SrCaSi (P4/nmm)
functional: r2SCAN
V_zz(Sr): 1.05 ×10²¹ V/m²
asymmetry parameter of the electric field gradient at Sr: 0.00
magnitude of the Sr quadrupole coupling constant: 7.77 MHz
highest nuclear quadrupole resonance frequency of strontium: 1.29 MHz
V_zz(Ca): 0.34 ×10²¹ V/m²
asymmetry parameter of the electric field gradient at Ca: 0.00

Ba2Zn4InSn3 (P-4m2)
functional: r2SCAN
V_zz(Ba): 4.12 ×10²¹ V/m²
asymmetry parameter of the electric field gradient at Ba: 0.39
magnitude of the Ba quadrupole coupling constant: 23.5 MHz
highest nuclear quadrupole resonance frequency of barium: 12.0 MHz
V_zz(In): -15.0 ×10²¹ V/m²
asymmetry parameter of the electric field gradient at In: 0.00

BaScBi3 (Pbcm)
functional: r2SCAN+rVV10
V_zz(Ba): -2.96 ×10²¹ V/m²
asymmetry parameter of the electric field gradient at Ba: 0.09
magnitude of the Ba quadrupole coupling constant: 16.9 MHz
highest nuclear quadrupole resonance frequency of barium: 8.46 MHz
V_zz(Sc): -1.57 ×10²¹ V/m²
asymmetry parameter of the electric field gradient at Sc: 0.98

Y2NiTe (R3m)
functional: r2SCAN+rVV10
V_zz(Ni): 0.61 ×10²¹ V/m²
asymmetry parameter of the electric field gradient at Ni: 0.00
magnitude of the Ni quadrupole coupling constant: 2.37 MHz
highest nuclear quadrupole resonance frequency of nickel: 1.19 MHz
V_zz(Te): 13.4 ×10²¹ V/m²
asymmetry parameter of the electric field gradient at Te: 0.00

Cs2LiCuH4 (Fddd)
functional: r2SCAN
V_zz(H): 0.51 ×10²¹ V/m²
asymmetry parameter of the electric field gradient at H: 0.57
magnitude of the H quadrupole coupling constant: 0.035 MHz
highest nuclear quadrupole resonance frequency of hydrogen: 0.031 MHz

SmDyNBrCl2 (C2/m)
functional: r2SCAN+rVV10
V_zz(N): 1.78 ×10²¹ V/m²
asymmetry parameter of the electric field gradient at N: 0.27
magnitude of the N quadrupole coupling constant: 0.879 MHz
highest nuclear quadrupole resonance frequency of nitrogen: 0.718 MHz
V_zz(Br): 3.30 ×10²¹ V/m²
asymmetry parameter of the electric field gradient at Br: 0.95

Y2Ni2Se (R-3m)
functional: r2SCAN
V_zz(Se): 1.09 ×10²¹ V/m²
asymmetry parameter of the electric field gradient at Se: 0.00

C16H20O2P2 (P21/c)
functional: r2SCAN+rVV10
V_zz(P): -9.28 ×10²¹ V/m²
asymmetry parameter of the electric field gradient at P: 0.52
V_zz(O): 14.3 ×10²¹ V/m²
asymmetry parameter of the electric field gradient at O: 0.27
magnitude of the O quadrupole coupling constant: 8.88 MHz
highest nuclear quadrupole resonance frequency of oxygen: 2.63 MHz

HfNi4As2 (P42/mnm)
functional: r2SCAN
V_zz(Hf): -6.60 ×10²¹ V/m²
asymmetry parameter of the electric field gradient at Hf: 0.37
magnitude of the Hf quadrupole coupling constant: 538 MHz
highest nuclear quadrupole resonance frequency of hafnium: 114 MHz
V_zz(Ni): -1.92 ×10²¹ V/m²
asymmetry parameter of the electric field gradient at Ni: 0.75

Rb3LaSm2S6 (C2/m)
functional: r2SCAN+rVV10
V_zz(La): 6.42 ×10²¹ V/m²
asymmetry parameter of the electric field gradient at La: 0.00
magnitude of the La quadrupole coupling constant: 32.0 MHz
highest nuclear quadrupole resonance frequency of lanthanum: 6.85 MHz

Lu3CdN (Pm-3m)
functional: r2SCAN
V_zz(Lu): -29.2 ×10²¹ V/m²
asymmetry parameter of the electric field gradient at Lu: 0.00
magnitude of the Lu quadrupole coupling constant: 2460 MHz
highest nuclear quadrupole resonance frequency of lutetium: 527 MHz
V_zz(Cd): 0.00 ×10²¹ V/m²
V_zz(N): 0.00 ×10²¹ V/m²

Y2RhIrGa2 (Pmc21)
functional: r2SCAN
V_zz(Rh): 5.33 ×10²¹ V/m²
asymmetry parameter of the electric field gradient at Rh: 0.02

CaIr4Bi12 (Im-3)
functional: r2SCAN+rVV10
V_zz(Ca): 0.00 ×10²¹ V/m²
V_zz(Bi): -31.6 ×10²¹ V/m²
asymmetry parameter of the electric field gradient at Bi: 0.37
magnitude of the Bi quadrupole coupling constant: 322 MHz
highest nuclear quadrupole resonance frequency of bismuth: 53.1 MHz

Tl2AgVCl6 (C2/m)
functional: r2SCAN+U+rVV10
V_zz(Tl): 0.70 ×10²¹ V/m²
asymmetry parameter of the electric field gradient at Tl: 0.45
V_zz(Ag): -2.32 ×10²¹ V/m²
asymmetry parameter of the electric field gradient at Ag: 0.09
V_zz(V): 6.98 ×10²¹ V/m²
asymmetry parameter of the electric field gradient at V: 0.60

Na3BiO3 (I-43m)
functional: r2SCAN
V_zz(Na): 1.15 ×10²¹ V/m²
asymmetry parameter of the electric field gradient at Na: 0.35
magnitude of the Na quadrupole coupling constant: 2.88 MHz
highest nuclear quadrupole resonance frequency of sodium: 1.47 MHz
V_zz(Bi): -45.0 ×10²¹ V/m²
asymmetry parameter of the electric field gradient at Bi: 0.00

SrMg2AuSn (I4mm)
functional: r2SCAN
V_zz(Sr): 4.33 ×10²¹ V/m²
asymmetry parameter of the electric field gradient at Sr: 0.00
magnitude of the Sr quadrupole coupling constant: 31.9 MHz
highest nuclear quadrupole resonance frequency of strontium: 5.32 MHz
asymmetry parameter of the electric field gradient at Mg: 0.97

ZnGa2Sn (Cmcm)
functional: r2SCAN
V_zz(Zn): 1.24 ×10²¹ V/m²
asymmetry parameter of the electric field gradient at Zn: 0.47
magnitude of the Zn quadrupole coupling constant: 3.66 MHz
highest nuclear quadrupole resonance frequency of zinc: 1.06 MHz
V_zz(Ga): -2.99 ×10²¹ V/m²
asymmetry parameter of the electric field gradient at Ga: 0.41

rhombohedral NdOF (R-3m)
functional: r2SCAN
V_zz(O): -0.37 ×10²¹ V/m²
asymmetry parameter of the electric field gradient at O: 0.00
magnitude of the O quadrupole coupling constant: 0.228 MHz
highest nuclear quadrupole resonance frequency of oxygen: 0.068 MHz
V_zz(F): 0.76 ×10²¹ V/m²
asymmetry parameter of the electric field gradient at F: 0.00

CaW(PO4)2 (C2/m)
functional: r2SCAN+U
V_zz(P): -3.33 ×10²¹ V/m²
asymmetry parameter of the electric field gradient at P: 0.28

RhCuSn4 (I4/mcm)
functional: r2SCAN
V_zz(Rh): -1.63 ×10²¹ V/m²
asymmetry parameter of the electric field gradient at Rh: 0.00
V_zz(Cu): -3.74 ×10²¹ V/m²
asymmetry parameter of the electric field gradient at Cu: 0.00
magnitude of the Cu quadrupole coupling constant: 19.9 MHz
highest nuclear quadrupole resonance frequency of copper: 9.96 MHz

Ca2EuSbBr3 (P4/mmm)
functional: r2SCAN+rVV10
V_zz(Ca): -4.70 ×10²¹ V/m²
asymmetry parameter of the electric field gradient at Ca: 0.11
magnitude of the Ca quadrupole coupling constant: 4.63 MHz
highest nuclear quadrupole resonance frequency of calcium: 0.992 MHz
V_zz(Eu): -16.6 ×10²¹ V/m²
asymmetry parameter of the electric field gradient at Eu: 0.00

Hf3VFe4 (P4/mmm)
functional: r2SCAN
V_zz(V): -0.46 ×10²¹ V/m²
asymmetry parameter of the electric field gradient at V: 0.00
magnitude of the V quadrupole coupling constant: 0.577 MHz
highest nuclear quadrupole resonance frequency of vanadium: 0.124 MHz

SrLu2S4 (Pnma)
functional: r2SCAN
V_zz(Sr): 0.44 ×10²¹ V/m²
asymmetry parameter of the electric field gradient at Sr: 0.67
magnitude of the Sr quadrupole coupling constant: 3.27 MHz
highest nuclear quadrupole resonance frequency of strontium: 0.524 MHz

Ba2TaN3 (Cmce)
functional: r2SCAN
V_zz(Ta): 11.1 ×10²¹ V/m²
asymmetry parameter of the electric field gradient at Ta: 0.66
magnitude of the Ta quadrupole coupling constant: 851 MHz
highest nuclear quadrupole resonance frequency of tantalum: 174 MHz